Computed values

r2SCAN run on KNa3S4 (space group P-3m1) finished: D_calc = 2.02 g/cm^3, decomposition energy (negative if stable) = 12 meV/atom, cohesive energy (E_coh) = 3.02 eV per atom
r²SCAN+rVV10 run on Na2GdAcTe4 (space group Cccm) finished: D_calc = 5.78 g/cm^3, decomposition energy (negative if stable) = 34 meV/atom, cohesive energy (E_coh) = 4.12 eV per atom
r2SCAN run on Zr2Ir2Zn (space group Immm) finished: D_calc = 11.74 g/cm^3, cohesive energy (E_coh) = 6.21 eV per atom, D(E_F) = 0.84 per eV per atom
B3LYP run on Nb5W (space group Cmmm) finished: D_calc = 9.99 g/cm^3
PBE run on ThURh2 (space group F-43m) finished: D_calc = 14.83 g/cm^3, decomposition energy (negative if stable) = 299 meV/atom, cohesive energy (E_coh) = 6.41 eV per atom, D(E_F) = 0.44 per eV per atom
r2SCAN run on YAl2As (space group P4/mmm) finished: D_calc = 4.24 g/cm^3, decomposition energy (negative if stable) = 207 meV/atom, cohesive energy (E_coh) = 4.24 eV per atom, D(E_F) = 0.39 per eV per atom
r²SCAN+rVV10 run on CuInBr4 (space group P-42c) finished: D_calc = 4.66 g/cm^3, decomposition energy (negative if stable) = 44 meV/atom, cohesive energy (E_coh) = 2.86 eV per atom
r2SCAN run on galena (PbS) (space group Fm-3m) finished: D_calc = 7.45 g/cm^3, cohesive energy (E_coh) = 3.55 eV per atom [lab value: density = 7.6 g/cm³ (rock salt, 300 K), cohesive energy = 574.2 kJ/mol (298.15 K, atomisation enthalpy at 298 K)]
r2SCAN run on Ta2Fe3Co3 (space group P-4m2) finished: D_calc = 11.30 g/cm^3, decomposition energy (negative if stable) = 63 meV/atom, cohesive energy (E_coh) = 5.64 eV per atom, D(E_F) = 0.45 per eV per atom
r2SCAN run on YCo5 (space group Cmmm) finished: D_calc = 7.66 g/cm^3, decomposition energy (negative if stable) = 14 meV/atom, cohesive energy (E_coh) = 4.71 eV per atom, D(E_F) = 0.82 per eV per atom [lab value: YCo5 (CaCu5 type, P6/mmm): density = 7.618 g/cm³ (X-ray density)]
r²SCAN+rVV10 run on BaZrTe3 (space group Pnma) finished: D_calc = 6.06 g/cm^3, decomposition energy (negative if stable) = -2 meV/atom, cohesive energy (E_coh) = 4.63 eV per atom
r2SCAN run on ZrPd2Cd (space group Fm-3m) finished: D_calc = 9.83 g/cm^3, cohesive energy (E_coh) = 4.36 eV per atom, D(E_F) = 0.61 per eV per atom
r2SCAN run on YAu3 (space group Pmmn) finished: D_calc = 14.24 g/cm^3, decomposition energy (negative if stable) = -27 meV/atom, cohesive energy (E_coh) = 4.36 eV per atom, D(E_F) = 0.32 per eV per atom
PBE run on TlInBi2F8 (space group Cm) finished: D_calc = 5.505 g/cm^3, average distance from each atom to its closest neighbor = 2.299 angstrom, unit cell dimension a = 8.058 angstrom, lattice constant b = 8.123 angstrom, lattice parameter c = 8.195 angstrom, β (conventional cell) = 90.15 deg
r²SCAN+rVV10 run on NaMgBi (space group P4/nmm) finished: D_calc = 4.99 g/cm^3, cohesive energy (E_coh) = 2.35 eV per atom
r²SCAN+rVV10 run on Ta4CoSi (space group P4/mcc) finished: D_calc = 14.32 g/cm^3, cohesive energy (E_coh) = 7.61 eV per atom, D(E_F) = 0.71 per eV per atom
r2SCAN run on Rb3LuGe3O9 (space group C2) finished: D_calc = 4.57 g/cm^3, decomposition energy (negative if stable) = 1 meV/atom, cohesive energy (E_coh) = 4.96 eV per atom
r2SCAN run on Li3Ge2Si4N9 (space group Cm) finished: D_calc = 3.69 g/cm^3, decomposition energy (negative if stable) = 27 meV/atom, cohesive energy (E_coh) = 5.13 eV per atom
r²SCAN+rVV10 run on CoSiTe3 (space group R-3) finished: D_calc = 6.15 g/cm^3, decomposition energy (negative if stable) = 86 meV/atom, cohesive energy (E_coh) = 3.58 eV per atom
PBEsol run on Pd2HgZn (space group P4/mmm) finished: D_calc = 12.97 g/cm^3, D(E_F) = 0.23 per eV per atom
r²SCAN+rVV10 run on SrAlSi (space group P-6m2) finished: D_calc = 3.20 g/cm^3, decomposition energy (negative if stable) = -40 meV/atom, cohesive energy (E_coh) = 3.98 eV per atom, D(E_F) = 0.38 per eV per atom
r2SCAN run on Ag2Cu7O8 (space group C2/m) finished: D_calc = 6.74 g/cm^3, decomposition energy (negative if stable) = 51 meV/atom, cohesive energy (E_coh) = 3.89 eV per atom, D(E_F) = 0.05 per eV per atom
r²SCAN+rVV10 run on SrPbCl4 (space group Pmn21) finished: D_calc = 4.73 g/cm^3, decomposition energy (negative if stable) = -1 meV/atom, cohesive energy (E_coh) = 3.91 eV per atom
r2SCAN run on SrCa2BiN (space group P4/mmm) finished: D_calc = 5.17 g/cm^3, decomposition energy (negative if stable) = 20 meV/atom, cohesive energy (E_coh) = 3.75 eV per atom